tetragonal Mg₂LiNi (space group P4/mmm); PBEsol+DMFT; Sommerfeld constant: 6.512 mJ/(mol K²)
Pt₂Al₃ intermetallic; r²SCAN; relative volume change upon formation from the pure elements: 1.74 %; enthalpy of formation: -525 kJ/mol; E_hull (compound itself excluded from the hull): -28.5 kJ/mol; Young modulus: 221 GPa; bulk modulus (K): 169 GPa; modulus of rigidity: 86 GPa
tetragonal SmFeSi (space group P4/nmm); r²SCAN; energy above hull (E_hull): 62 meV atom⁻¹; DOS at the Fermi level: 0.68 per eV per atom; Sommerfeld constant without mass enhancement: 4.83 mJ/(mol K²); mass per unit volume: 6.82 g/cc; net non-4f magnetic moment: 0.00 μB per formula unit
cubic Y₃PbC (space group Pm3̄m); r²SCAN; energy above hull (E_hull): 0.0 meV atom⁻¹; energy of cohesion: 5.28 eV atom⁻¹; DOS at the Fermi level: 0.45 per eV per atom; Sommerfeld constant without mass enhancement: 5.30 mJ/(mol K²); mass per unit volume: 6.82 g/cc; formation energy with SOC: -0.720 eV atom⁻¹
rhombohedral ordered Mg₁.₅Zn₃.₅Ga (space group R3̄m); r²SCAN; energy above hull (E_hull): 72 meV atom⁻¹; energy of cohesion: 1.81 eV atom⁻¹; DOS at the Fermi level: 0.28 per eV per atom; Sommerfeld constant without mass enhancement: 3.90 mJ/(mol K²); mass per unit volume: 5.62 g/cc
orthorhombic Sr₂InGaO₅ (space group Cmc2₁); r²SCAN; molar heat capacity at constant volume at 50 K: 32.4 J/(mol K); molar heat capacity at constant volume at 100 K: 86.4 J/(mol K); molar heat capacity at constant volume at 200 K: 153.0 J/(mol K); molar heat capacity at constant volume at 298 K: 184.5 J/(mol K); molar heat capacity at constant volume at 600 K: 212.4 J/(mol K); molar heat capacity at constant volume at 1000 K: 220.5 J/(mol K)
tetragonal VAu (space group P4/mmm); PBEsol+DMFT; Sommerfeld constant: 12.298 mJ/(mol K²)
tetragonal Pd₅ZnS (space group P4/mmm); r²SCAN; energy above hull (E_hull): 5 meV atom⁻¹; energy of cohesion: 3.92 eV atom⁻¹; DOS at the Fermi level: 0.31 per eV per atom; Sommerfeld constant without mass enhancement: 5.04 mJ/(mol K²); mass per unit volume: 10.02 g/cc
tetragonal TiCrN (space group P4/nmm); PBEsol+DMFT; Sommerfeld constant: 5.220 mJ/(mol K²)
rhombohedral CaPd₃V₄O₁₂ (space group R3̄); r2SCAN+U; energy above hull (E_hull): 112 meV atom⁻¹; DOS at the Fermi level: 0.07 per eV per atom; Sommerfeld constant without mass enhancement: 3.2 mJ/(mol K²); mass per unit volume: 6.15 g/cc
orthorhombic FeMn₃B₂ (space group Fmm2); PBEsol+DMFT; Sommerfeld constant: 21.600 mJ/(mol K²)
Hf2TiS6 (space group C2/m); r2SCAN+rVV10; S_vib at 50 K: 28.8 J/(mol K); S_vib at 100 K: 81.0 J/(mol K); S_vib at 200 K: 181.8 J/(mol K); S_vib at 298 K: 258.3 J/(mol K); S_vib at 600 K: 406.8 J/(mol K); S_vib at 1000 K: 519.3 J/(mol K)
orthorhombic SrMg₄Ag (space group Pmma); r²SCAN; energy above hull (E_hull): 17 meV atom⁻¹; energy of cohesion: 2.05 eV atom⁻¹; DOS at the Fermi level: 0.48 per eV per atom; Sommerfeld constant without mass enhancement: 6.72 mJ/(mol K²); mass per unit volume: 3.11 g/cc
tetragonal Al₃BN₂P₂ (space group P4̄m2); PBEsol; frequency of the lowest Γ-point optical mode (negative values denote imaginary frequencies): 159.2 cm^-1; isotropically averaged linear thermal expansion coefficient (TEC) at room temperature: 3.519 ×10⁻⁶ K⁻¹; Gruneisen gamma at room temperature: 0.717; isobaric heat capacity at room temperature: 137.84 J/(mol K); 298.15 K entropy: 107.28 J/(mol K)
BaCuSb (space group P63/mmc); r2SCAN, harmonic, at constant volume; constant-volume heat capacity at 298 K (r2SCAN, harmonic approximation): 73.2 J/(mol K)
Y3Fe3Sn (space group Cmcm); PBEsol+DMFT; Sommerfeld constant: 39.424 mJ/(mol K²)
cubic VRuAuZn (space group F4̄3m); PBEsol+DMFT; Sommerfeld constant: 24.368 mJ/(mol K²)
monoclinic La₃RuCu (space group C2/m); r²SCAN; energy above hull (E_hull): 70 meV atom⁻¹; energy of cohesion: 4.59 eV atom⁻¹; DOS at the Fermi level: 0.67 per eV per atom; Sommerfeld constant without mass enhancement: 7.90 mJ/(mol K²); mass per unit volume: 7.19 g/cc
RhSn2 (space group Fm-3m); PBEsol+DMFT; Sommerfeld constant: 2.733 mJ/(mol K²)
monoclinic Ag₂Au₂Ga₃ (space group C2/m); r²SCAN; energy above hull (E_hull): 83 meV atom⁻¹; energy of cohesion: 3.09 eV atom⁻¹; DOS at the Fermi level: 0.24 per eV per atom; Sommerfeld constant without mass enhancement: 3.99 mJ/(mol K²); mass per unit volume: 10.62 g/cc; formation energy with SOC: -0.092 eV atom⁻¹
orthorhombic Ca₂Cu₃Ga₅ (space group Ibam); r²SCAN; energy above hull (E_hull): 14 meV atom⁻¹; energy of cohesion: 3.39 eV atom⁻¹; DOS at the Fermi level: 0.34 per eV per atom; Sommerfeld constant without mass enhancement: 8.1 mJ/(mol K²); mass per unit volume: 5.78 g/cc
orthorhombic Ti₂S₃ (space group Immm); PBEsol+DMFT; Sommerfeld constant: 7.850 mJ/(mol K²)
tetragonal In₂Al₂PBi₃ (space group P4̄m2); PET-OMAD-S (machine-learned potential); frequency of the lowest Γ-point optical mode (negative values denote imaginary frequencies): 32.42 cm^-1; isotropically averaged linear thermal expansion coefficient (TEC) at room temperature: 2.453 ×10⁻⁶ K⁻¹; Gruneisen gamma at room temperature: 0.258; isobaric heat capacity at room temperature: 188.00 J/(mol K); 298.15 K entropy: 326.00 J/(mol K)
monoclinic ScAlTiO₅ (space group P2₁/c); PET-MAD, harmonic, on a structure that the potential relaxed and DFT didn't; first phononic band gap edge ratio from a machine-learned interatomic potential (upper/lower, 1 when there is no gap): 1; vibrational zero-point energy calculated with a machine learning force field: 76.4 meV atom⁻¹; vibrational contribution to the entropy at T = 298 K (ML potential): 120.8 J/(mol K)
C14 Laves phase Na₂K; PBEsol (remark: doubtful); isotropically averaged linear thermal expansion coefficient (TEC) at room temperature: 56.06 ×10⁻⁶ K⁻¹; Gruneisen gamma at room temperature: 1.132; isobaric heat capacity at room temperature: 79.38 J/(mol K); 298.15 K entropy: 155.94 J/(mol K)
monoclinic LiCu₂BP₂O₈(OH)₂ (space group C2/c); r²SCAN; S_vib at 50 K: 14 J/(mol K); S_vib at 100 K: 59 J/(mol K); S_vib at 200 K: 164 J/(mol K); S_vib at 298 K: 257 J/(mol K); S_vib at 600 K: 482 J/(mol K); S_vib at 1000 K: 682 J/(mol K)
hexagonal Zr₆BSb₂ (space group P6̄2m); r²SCAN; energy above hull (E_hull): 0.0 meV atom⁻¹; energy of cohesion: 5.75 eV atom⁻¹; DOS at the Fermi level: 0.31 per eV per atom; Sommerfeld constant without mass enhancement: 6.57 mJ/(mol K²); mass per unit volume: 7.17 g/cc; formation energy with SOC: -0.699 eV atom⁻¹
rhombohedral La₃Rh₂ (space group R3̄c); r²SCAN; energy above hull (E_hull): 22 meV atom⁻¹; energy of cohesion: 5.21 eV atom⁻¹; DOS at the Fermi level: 0.52 per eV per atom; Sommerfeld constant without mass enhancement: 6.10 mJ/(mol K²); mass per unit volume: 7.02 g/cc
V4BC2 (space group Cmcm); r²SCAN; energy above hull (E_hull): 52 meV atom⁻¹; energy of cohesion: 6.38 eV atom⁻¹; DOS at the Fermi level: 0.45 per eV per atom; Sommerfeld constant without mass enhancement: 7.42 mJ/(mol K²); mass per unit volume: 5.76 g/cc
monoclinic Co₂Ni₈Ir (space group C2/m); r²SCAN; energy above hull (E_hull): 16 meV atom⁻¹; energy of cohesion: 4.89 eV atom⁻¹; DOS at the Fermi level: 0.92 per eV per atom; Sommerfeld constant without mass enhancement: 23.8 mJ/(mol K²); mass per unit volume: 10.73 g/cc; formation energy with SOC: 0.000 eV atom⁻¹
tetragonal Pr₂MgNi₂ (space group P4/mbm); r²SCAN; molar heat capacity at constant volume at 50 K: 58.0 J/(mol K); molar heat capacity at constant volume at 100 K: 97.5 J/(mol K); molar heat capacity at constant volume at 200 K: 116.5 J/(mol K); molar heat capacity at constant volume at 298 K: 121.0 J/(mol K); molar heat capacity at constant volume at 600 K: 124.0 J/(mol K); molar heat capacity at constant volume at 1000 K: 124.5 J/(mol K)
rhombohedral Ba₆Os₂ON₆ (space group R3̄); r²SCAN; energy above hull (E_hull): 0.0 meV atom⁻¹; energy of cohesion: 4.99 eV atom⁻¹; DOS at the Fermi level: 0.26 per eV per atom; Sommerfeld constant without mass enhancement: 9.2 mJ/(mol K²); mass per unit volume: 6.62 g/cc; formation energy with SOC: -0.985 eV atom⁻¹